First-principles data

Ca₂NO₃P (space group No. 62) / r²SCAN / elastic bulk modulus 100 GPa
Ba3TiO5 (space group I4/mcm) / r²SCAN / elastic bulk modulus 75 GPa
ordered W₀.₅Mo₀.₅O₃ (space group No. 160) / r²SCAN / elastic bulk modulus 138 GPa
Gd₂Ni₂O₅ (space group No. 123) / r2SCAN+U / elastic bulk modulus 140 GPa